Computed values

Compound & Space group & Case & observed & Method & Remark & Result \\
\hline
Cu3AsSe4 & I-42m & +0.8% uniaxial strain along [001] & unstrained Cu3AsSe4 (I-42m): band gap 0.88 eV (298 K) & HSE & doubtful & calculated band gap 0.39 eV \\
Gd4Po3S4 & C2/m & - & - & r²SCAN+rVV10 & - & electrons per atom (filled shells, Gd 5d) 1.8; electrons per atom (filled shells, Gd 4f) 7.1; band centre from the valence band top (filled shells, Gd 4f) -4.89 eV; electrons per atom (filled shells, Po 6p) 4.3; band centre from the valence band top (filled shells, Po 6p) -1.76 eV; electrons per atom (filled shells, S 3p) 4.7 \\
Na2InSbSe4 & P2/m & - & - & r²SCAN+rVV10 shifted to the HSE06 gap & - & refractive index at long wavelengths 3.03; electronic permittivity 9.17; refractive index at 589 nm 3.73; birefringence at long wavelengths 0.306; birefringence at 589 nm 0.884; onset of direct absorption at 1 per μm 1.76 eV \\
Zr5Ge3 & P6_3/mcm & temperature: 600 K & - & r²SCAN & - & frequency below which heat is carried (50%) 81 cm-1; frequency below which heat is carried (90%) 184 cm-1 \\
Hf3Fe2Ga4 & C2/m & - & - & r²SCAN & - & resistivity times mean free path along worst axis 35.2 ×10⁻¹⁶ Ω m² \\
Sr3Sc2O5Se & P4/mmm & - & - & r²SCAN & - & volume 16.6 Å³ per atom \\
CeNdN2 & R-3m & - & - & r²SCAN & - & unscreened plasma energy of free electrons 2.44 eV; least unscreened plasma energy over polarisations 1.97 eV; lowest plasmon 12.62 eV; sunlight absorbed by an opaque piece 65 %; daylight through a 10 nm film 58 %; width of hyperbolic range 0.00 eV \\
La2YPt2 & P4/mbm & - & - & r²SCAN & - & nearest neighbours (La–Pt) 3.03 Å; nearest neighbours (Y–Pt) 3.07 Å \\
Ag2Au5Zn & I4/mmm & - & - & r²SCAN & - & electrons per atom (filled shells, Ag 4d) 9.9; band centre from the Fermi level (filled shells, Ag 4d) -4.60 eV; electrons per atom (filled shells, Au 5d) 9.8; band centre from the Fermi level (filled shells, Au 5d) -4.57 eV; electrons per atom (filled shells, Zn 3d) 10; band centre from the Fermi level (filled shells, Zn 3d) -7.79 eV \\
K2AgVS4 & Fddd & using the r2SCAN-rVV10 relaxed structure & - & HISS & - & calculated band gap 2.65 eV \\
chalcopyrite CdSnAs2 & I-42d & - & - & OFR2 & - & bulk modulus 58 GPa \\
Al11O15N & P1 & Si on Al's site, site 1a at 0.52 0.24 0.86 & - & r²SCAN with HSE06 band edges & - & unpaired electrons (charge +1) 0.00; unpaired electrons (charge 0) 1; unpaired electrons (charge -1) 0.00 \\
Hf2Si & I4/mcm & - & - & r²SCAN & - & plasma energy 3.6 eV; root mean square Fermi speed 0.47 ×10⁶ m/s; states of both spins at Fermi level 0.41 per eV per atom; electron phonon coupling lambda 0.25; transport electron phonon coupling 0.27; phonon energy below which half of the transport coupling lies 15 meV \\
Sr2AlGeAs & P-1 & - & - & LDA & - & calculated gap between filled and empty levels 0.094 eV \\
Al2In2NPAs2 & Amm2 & - & - & PET-OMAD-S (machine-learned potential) & - & energy of formation -0.27 eV per atom \\
anticotunnite Li2O & - & (001)-plane biaxial strain: +2.4% & - & r²SCAN & - & energy relative to the unstrained cell 4.964 meV/atom; mean in-plane stress, positive in tension 4.178 GPa \\
HfTiN2 & R-3m & - & - & r²SCAN & - & calculated band gap 0.00 eV \\
C14H18Cl4MoN2 & C2/m & - & - & r²SCAN+rVV10 & - & net moment 0.05 μB per atom \\
Rb4Ag2BiAs & Amm2 & - & - & r²SCAN+rVV10 & - & volume 35.3 Å³ per atom \\
ZrSeTe & I212121 & +0.5% uniaxial strain along [010] & - & HSE & - & calculated band gap 1.75 eV \\
Ca2AuP & Fm-3m & - & - & MS2 & doubtful & mean electron mass 0.16 electron masses \\
C20H18N2O2S2 & P-1 & - & - & r²SCAN+rVV10 & - & electron mass (at 10° from a) 4.0 m_e; electron mass (at 12° from the normal to the ab plane) 8.3 m_e; electron mass (at 9° from the normal to the ac plane) 24 m_e \\
V4Fe4Ir5 & I4/m & - & - & r²SCAN & - & mean Bader basin volume (V) 9.4 Å³; mean Bader basin volume (Fe) 11.8 Å³; mean Bader basin volume (Ir) 17.9 Å³ \\
SrCa2PN & P4/mmm & - & - & r²SCAN & - & volume 22.5 Å³ per atom \\
Hf2ZrSe4Te2 & P3m1 & - & - & rVV10 & - & lowest optical phonon at the zone centre (negative if imaginary) 17.73 cm⁻¹ \\
LiSrGaN2 & C2/m & temperature: 600 K & - & r²SCAN & - & frequency below which heat is carried (50%) 51 cm-1; frequency below which heat is carried (90%) 166 cm-1 \\
Sr4CrTaO8 & Cmmm & - & - & r²SCAN+U & - & electron density of states mass 3.0 m_e; effective density of conduction states at 300 K 1.3e+20 per cm³; distance to the next conduction band of its spin 0.04 eV; hole mass 9.0 m_e; hole density of states mass 8.8 m_e; effective density of valence states at 300 K 6.6e+20 per cm³ \\
Ca3W2N6 & I4/mmm & - & - & r²SCAN & has imaginary modes & most imaginary phonon frequency -135 cm-1; highest phonon frequency 992 cm-1 \\
Si4H8N2S2 & C2/c & - & - & r²SCAN+rVV10 & - & bulk modulus 10 GPa \\
Ni(VO)2(PO4)2 & P2_1/c & - & - & r²SCAN+U & - & energy above hull 0.0 meV/atom; density 3.75 g/cm³ \\
As3Se4 & R-3m & freestanding sheet, 1-layer & - & r²SCAN+rVV10 & - & cleavage energy 0.33 J/m² \\
Na8SnSb4 & Fd-3m & - & - & r²SCAN+rVV10 & - & mean Bader basin volume (Na) 11.6 Å³; mean Bader basin volume (Sn) 27.3 Å³; mean Bader basin volume (Sb) 66.2 Å³ \\